Simulation summary

At the r²SCAN level, PbZr3O7 [P2_1/m] shows a net magnetic moment of 0.00 μB per formula unit.
According to r²SCAN, TiP-type HfP [P63/mmc] has a total magnetization per formula unit of 0.00 μ_B.
At the r²SCAN level, CdGaSbS [Pmm2] shows a net moment of 0.00 μB/formula unit.
According to HLE17, CrAlSe3 [Cmc21] has a total magnetic moment of 3.0 μB/formula unit.
According to RPBE, RhCo [Imma] (remark: another spin order may be lower) has a net magnetic moment of 2.29 μB per formula unit.
According to r²SCAN, Sr3Bi2Si3O12 [Ia-3d] has a total spin moment of 0.00 μB per formula unit.
At the r2SCAN+rVV10 level, HgCdGeSe4 [I-4] shows a total magnetic moment of 0.00 μB per formula unit.
At the r²SCAN level, MgCoGe [P4/nmm] shows a magnetic moment per formula unit of 0.00 μB.
According to GGA-PBEsol, NiPt [C2/m] has a total spin moment per formula unit of 1.08 μB.
According to LDA, BaFeO3 [Pm-3m] has a total spin moment of 3.45 μB per formula unit.
According to LAK, MoCo3Pt4 [I4/mmm] (remark: another spin order may be lower) has a total spin moment per formula unit of 7.58 μB.
According to vdW-DF-C09, MnFe2Co [P-6m2] has a magnetic moment of 0.00 μB per formula unit.
According to r²SCAN, KGeClF2 [P21/m] has a total magnetic moment of 0.00 μB/formula unit.
At the HSE level, Y6FeSn2 [P-62m] shows a total spin moment of 1.10 μB per formula unit.
According to GGA-PBE, LaZnPO [R-3m] has a magnetic moment of 0.00 μB/formula unit.
At the r²SCAN level, K3Ba2RuO6 [C2/m] shows a magnetic moment of 0.00 μB/formula unit.
At the r²SCAN level, LiTl3Ag2Mg2Hg2S10 [C222] shows a total magnetic moment of 0.00 μB per formula unit.
At the r²SCAN level, silicon carbide (SiC) [P6cc] shows a total spin moment of 0.00 μB/formula unit.
According to vdW-DF-C09, CaMnF6 [Fm-3m] (remark: other calculations of this phase find no net moment) has a net magnetic moment of 3.00 μB/formula unit.
According to GGA-PBEsol, MgCrO3 [Pm-3m] (remark: another spin order may be lower) has a total magnetic moment of 1.46 μB/formula unit.
At the GGA-PBE level, ScPd2Ag [Fm-3m] shows a total magnetization per formula unit of 0.00 μ_B.
According to r²SCAN, ZrCoIrSn [F-43m] has a total spin moment per formula unit of 2.0 μB.
According to r2SCAN+rVV10, Ba4AsSBr2 [P2/m] has a total magnetic moment of 0.00 μB/formula unit.
According to r²SCAN, rhombohedral Al4C3 [R-3m] has a total magnetic moment per formula unit of 0.00 μB.